HSE run on AuCrO4 (space group P21/m) finished: ε_inf = 10.4, refractive index n = 3.23, Δn = 2.326, sub-bandgap reflectance = 0.278, electronic polarizability αe = 15.8 Å³ per formula unit
r2SCAN+U and HSE06 run on SnGeVO6 (space group P42nm) finished: ε_inf = 4.92, ionic permittivity = 22.9, refractive index n = 2.22, Δn = 0.111, sub-bandgap reflectance = 0.143, electronic polarizability αe = 12.6 Å³ per formula unit
r²SCAN run on LiInGeO4 (space group No. 62) finished: ε_inf = 3.44, ionic permittivity = 6.59, refractive index n = 1.86, Δn = 0.027, sub-bandgap reflectance = 0.090, electronic polarizability αe = 8.76 Å³ per formula unit
HSE run on ZnCoON (space group P4/nmm) finished: ε_inf = 6.30, refractive index n = 2.51, Δn = 0.250, sub-bandgap reflectance = 0.185, electronic polarizability αe = 7.22 Å³ per formula unit
PBEsol+U run on HfNbO4 (space group No. 109) finished: ε_inf = 5.39, ionic permittivity = 27.3, refractive index n = 2.32, Δn = 0.075, sub-bandgap reflectance = 0.158, electronic polarizability αe = 10.4 Å³ per formula unit
r2SCAN and r2SCAN+rVV10 run on Zn(IO3)(OH) (space group No. 9) finished: ε_inf = 3.34, ionic permittivity = 5.04, refractive index n = 1.83, Δn = 0.091, sub-bandgap reflectance = 0.086, electronic polarizability αe = 10.1 Å³ per formula unit
r2SCAN+U and HSE06 run on K2FeF5·H2O (space group No. 15) (remark: has imaginary modes) finished: ε_inf = 2.05, refractive index n = 1.43, Δn = 0.030, sub-bandgap reflectance = 0.032, electronic polarizability αe = 9.25 Å³ per formula unit, highest longitudinal-optic (LO) polar mode frequency = 3338 cm^-1
HSE run on Sc3SbO7 (space group No. 20) finished: ε_inf = 4.07, refractive index n = 2.02, Δn = 0.017, sub-bandgap reflectance = 0.114, electronic polarizability αe = 15.3 Å³ per formula unit
HSE run on CaLa2O4 (space group No. 62) finished: ε_inf = 3.98, refractive index n = 2.00, Δn = 0.064, sub-bandgap reflectance = 0.110, electronic polarizability αe = 13.2 Å³ per formula unit
r²SCAN run on Ca3GeSi2O9 (space group P-1) finished: ε_inf = 2.79, ionic permittivity = 4.55, refractive index n = 1.67, Δn = 0.021, sub-bandgap reflectance = 0.063, electronic polarizability αe = 18.2 Å³ per formula unit
HSE run on Sr2BN2Br (space group R-3m) finished: ε_inf = 3.27, refractive index n = 1.81, Δn = 0.088, sub-bandgap reflectance = 0.083, electronic polarizability αe = 13.4 Å³ per formula unit
r2SCAN and r2SCAN+rVV10 run on Mg2Ga2S5 (space group No. 164) finished: ε_inf = 5.16, ionic permittivity = 4.33, refractive index n = 2.27, Δn = 0.047, sub-bandgap reflectance = 0.151, electronic polarizability αe = 24.9 Å³ per formula unit
r2SCAN+U run on CoAuO2 (space group R-3m) finished: ε_inf = 12.7, ionic permittivity = 1.71, refractive index n = 3.57, Δn = 0.628, sub-bandgap reflectance = 0.316, electronic polarizability αe = 8.36 Å³ per formula unit
r²SCAN run on SrLaON (space group No. 123) (remark: has imaginary modes) finished: ε_inf = 6.41, refractive index n = 2.53, Δn = 0.265, sub-bandgap reflectance = 0.188, electronic polarizability αe = 11.0 Å³ per formula unit, highest longitudinal-optic (LO) polar mode frequency = 479 cm^-1
HSE run on Sr2(CN2)Cl2 (space group C2/m) finished: ε_inf = 2.90, refractive index n = 1.70, Δn = 0.204, sub-bandgap reflectance = 0.068, electronic polarizability αe = 13.8 Å³ per formula unit
r2SCAN and r2SCAN+rVV10 run on Sr2ZnSb2 (space group No. 36) finished: ε_inf = 10.3, ionic permittivity = 6.18, refractive index n = 3.20, Δn = 0.111, sub-bandgap reflectance = 0.275, electronic polarizability αe = 28.6 Å³ per formula unit
HSE run on WO3 (space group No. 63) finished: ε_inf = 4.69, refractive index n = 2.17, Δn = 0.269, sub-bandgap reflectance = 0.136, electronic polarizability αe = 7.36 Å³ per formula unit [measured: WO3 (P21/c): electronic permittivity = 5 (300 K), refractive index = 2.5 (single crystal, 298 K, mean of principal indices, modified Chaulnes method), size of the birefringence = 0.42 (single crystal, 298 K, maximum birefringence, modified Chaulnes method)]
HSE run on half-Heusler LaPdBi finished: ε_inf = 17.3, refractive index n = 4.16, Δn = 0.000, sub-bandgap reflectance = 0.375, electronic polarizability αe = 16.5 Å³ per formula unit
HSE run on Sc6TeO12 (space group R-3) finished: ε_inf = 4.02, refractive index n = 2.01, Δn = 0.035, sub-bandgap reflectance = 0.112, electronic polarizability αe = 25.9 Å³ per formula unit
HSE run on MnGa2O4 (space group No. 227) finished: ε_inf = 3.71, refractive index n = 1.93, Δn = 0.000, sub-bandgap reflectance = 0.100, electronic polarizability αe = 8.55 Å³ per formula unit
r2SCAN and r2SCAN+rVV10 run on Ag3NbTe2S2 (space group No. 35) finished: ε_inf = 6.12, ionic permittivity = 0.42, refractive index n = 2.47, Δn = 0.167, sub-bandgap reflectance = 0.180, electronic polarizability αe = 35.0 Å³ per formula unit
r²SCAN run on Ga7AlO12 (space group No. 2) finished: ε_inf = 3.66, ionic permittivity = 6.96, refractive index n = 1.91, Δn = 0.028, sub-bandgap reflectance = 0.098, electronic polarizability αe = 23.2 Å³ per formula unit
r2SCAN+U and HSE06 run on SrMnF4 (space group No. 88) finished: ε_inf = 2.18, refractive index n = 1.48, Δn = 0.003, sub-bandgap reflectance = 0.037, electronic polarizability αe = 5.93 Å³ per formula unit, highest longitudinal-optic (LO) polar mode frequency = 476 cm^-1
r²SCAN run on ZnTi(SO4)3 (space group No. 161) finished: ε_inf = 3.16, ionic permittivity = 10.0, refractive index n = 1.78, Δn = 0.026, sub-bandgap reflectance = 0.078, electronic polarizability αe = 23.0 Å³ per formula unit